First-principles data

Task: estimate the r²SCAN result for PdSi64 (space group P-43m, No. 215).
Answer: mean Bader atomic volume of palladium 17.3 Å³ and mean Bader atomic volume of silicon 20.0 Å³

Q: What does r2SCAN+rVV10 give for Na4Ac3ScS8 (space group R-3m, No. 166)?
A: The mean Bader atomic volume of sodium is 9.8 Å³, the mean Bader atomic volume of scandium is 11.1 Å³, the mean Bader atomic volume of actinium is 24.2 Å³ and the mean Bader atomic volume of sulfur is 35.1 Å³.

Task: estimate the r²SCAN result for Ca2Zn2In (space group C2/m).
Answer: mean Bader atomic volume of calcium 16.2 Å³, mean Bader atomic volume of zinc 30.1 Å³ and mean Bader atomic volume of indium 32.0 Å³

Q: What does r²SCAN give for MgIn8Sn2 (space group C2/m, No. 12)?
A: The mean Bader atomic volume of magnesium is 7.4 Å³, the mean Bader atomic volume of indium is 29.9 Å³ and the mean Bader atomic volume of tin is 33.5 Å³.

Task: estimate the r²SCAN result for CoGeAs (space group P21/c, No. 14).
Answer: mean Bader atomic volume of cobalt 11.6 Å³, mean Bader atomic volume of germanium 15.6 Å³ and mean Bader atomic volume of arsenic 18.0 Å³

Task: estimate the r²SCAN result for FeNiGe4 (space group I4/mcm, No. 140).
Answer: mean Bader atomic volume of iron 11.3 Å³, mean Bader atomic volume of nickel 12.1 Å³ and mean Bader atomic volume of germanium 15.8 Å³

Task: estimate the r²SCAN result for SrNi2P4 (space group I4/mmm, No. 139).
Answer: mean Bader atomic volume of strontium 18.2 Å³, mean Bader atomic volume of nickel 13.4 Å³ and mean Bader atomic volume of phosphorus 18.3 Å³

Task: estimate the r²SCAN result for Ir6CuGa5 (space group Cmmm).
Answer: mean Bader atomic volume of iridium 17.7 Å³, mean Bader atomic volume of copper 9.8 Å³ and mean Bader atomic volume of gallium 9.6 Å³

Q: What does r²SCAN give for ZrNiSiP (space group P4/nmm, No. 129)?
A: The mean Bader atomic volume of zirconium is 13.3 Å³, the mean Bader atomic volume of nickel is 10.5 Å³, the mean Bader atomic volume of silicon is 17.9 Å³ and the mean Bader atomic volume of phosphorus is 17.1 Å³.

Task: estimate the r²SCAN result for Cr6BC3 (space group Amm2, No. 38).
Answer: mean Bader atomic volume of chromium 8.9 Å³, mean Bader atomic volume of boron 10.0 Å³ and mean Bader atomic volume of carbon 9.6 Å³

Task: estimate the r2SCAN+rVV10 result for C16H12Br2N2 (space group Cc, No. 9).
Answer: mean Bader atomic volume of carbon 10.0 Å³, mean Bader atomic volume of hydrogen 6.5 Å³, mean Bader atomic volume of nitrogen 14.7 Å³ and mean Bader atomic volume of bromine 36.0 Å³

Task: estimate the r2SCAN+rVV10 result for LiAu3ZrTe4 (space group P-43m, No. 215).
Answer: mean Bader atomic volume of lithium 4.0 Å³, mean Bader atomic volume of gold 28.4 Å³, mean Bader atomic volume of zirconium 15.3 Å³ and mean Bader atomic volume of tellurium 37.9 Å³